First-principles data

Ag2Si2O5 in Pbcn; r2SCAN meta-GGA; electron density-of-states effective mass: 0.63 m₀; effective density of states in the conduction band at room temperature: 1.3e+19 cm⁻³; CB1–CB2 separation: 0.22 eV; effective mass of holes: 3.8 m₀; hole density-of-states effective mass: 5.2 m₀; effective density of states in the valence band at room temperature: 2.9e+20 cm⁻³
(0001) HfTa4C4As surface in P63/mmc, No. 194; r2SCAN meta-GGA; electron work function: 5.34 eV
Cu2HgSiS4 in Pmn21, Si vacancy; r2SCAN with HSE06 band edges; no. of unpaired e⁻ (charge +2): 0.00; no. of unpaired e⁻ (charge 0): 0.00; no. of unpaired e⁻ (charge -2): 2
Sc-Mg-Zn compound Sc5Mg4Zn2 in Pbam, No. 55; r2SCAN meta-GGA; mean atoms-in-molecules (AIM) charge on Sc: 1.11 e; mean atoms-in-molecules (AIM) charge on Mg: -0.06 e; mean atoms-in-molecules (AIM) charge on Zn: -2.65 e
LiBi4Nb3O14 (lithium bismuth niobium oxide) in C2/c, No. 15; r2SCAN meta-GGA; effective mass of electrons: 3.50 m₀
BaZn2Sb2 (barium zinc antimonide) in Pnma, No. 62, (001) surface plane, terminated by Sb over Zn; r2SCAN+rVV10; γ_surf: 0.66 J/m^2
V-Rh-In compound V2Rh3In in P4/mmm, No. 123; r2SCAN meta-GGA; In 5p orbital occupancy per atom: 2.2; occupied In 5p band center relative to the Fermi level: -4.19 eV
MgMn2I6 (magnesium manganese iodide) in C2/m, No. 12; r2SCAN+U+rVV10; net magnetization: 0.00 μB/atom
Nb9Fe2Ru in C2/m; r2SCAN meta-GGA; frequency of the lowest Γ-point optical mode (negative values denote imaginary frequencies): 102.6 1/cm
Hf3NiPd3As4 (hafnium nickel palladium arsenide) in Pm, No. 6; r2SCAN meta-GGA; stiffness matrix element C11: 186 GPa; stiffness matrix element C12: 106 GPa; stiffness matrix element C13: 94.6 GPa; stiffness matrix element C22: 203 GPa; stiffness matrix element C23: 111 GPa; stiffness matrix element C33: 249 GPa
FeSi-type RuGe; DFT (PBEsol); average volume per atom: 14.1 Å³ per atom
Mg3Si6P8 in P4332, No. 212, substitutional O on the P site (O_P), 24e Wyckoff site, (x, y, z) = (0.11, 0.14, 0.38); r2SCAN with HSE06 band edges; E_ZPL (hole capture, initial charge -1): 1.44 eV; Franck–Condon shift for hole capture at charge -1: 0.80 eV; mean phonon energy Eph for capture of a hole by the -1 charge state: 23 meV; lower limit of the Huang-Rhys parameter for hole capture at q = -1: 35.2; classical barrier for nonradiative hole capture in charge state -1: 0.13 eV; luminescence band maximum for radiative capture of a hole by the defect with charge -1: 0.64 eV
Zr3SnN2 (zirconium tin nitride) in P63/mmc, No. 194; r2SCAN meta-GGA; CIELAB lightness L*: 83; redness (a*): -3; b*: 5; C*ab: 6
La-Ir-Sn compound La3IrSn3 in C2/m, No. 12; r2SCAN meta-GGA; average volume per atom: 28.7 Å³ per atom
Rh-Pt-In compound Rh4Pt4In in I4/mmm, No. 139; r2SCAN meta-GGA (remark: metallic, and in good metals electrons carry most of the heat); B/G: 2.45; longitudinal wave speed cL: 4.80 km/s; shear wave velocity: 2.47 km/s; average acoustic velocity: 2.76 km/s; Debye temperature TD: 333 K; minimum lattice thermal conductivity κ_min: 0.89 W/(m·K)
Y3PtAl3Ge2 (yttrium platinum aluminum germanide) in P-62m, No. 189; optPBE-vdW; density of states within about 0.4 eV of the Fermi energy: 0.411 states/eV per atom